Calculated properties

Formula	Space group	Theory	Mass density [g/cc]	E_compound − E_competing phases [meV atom⁻¹]	Atomization energy per atom [eV/atom]	Electronic density of states at the Fermi level N(E_F) [per eV per atom]
Ti3Zn2N	P4132, cubic	r2SCAN	6.02	47	4.46	0.74